Computed values

GGA-PBEsol predicts that Ti7Te (space group Fm-3m, #225) has a cell volume V (32 atoms) of 537.0 Å³ and a volume per atom of 16.78 Å³.
r2SCAN meta-GGA gives BaTi2O5 (space group C2, #5) a unit cell volume of 612.5 Å³ and a number of formula units Z of 6.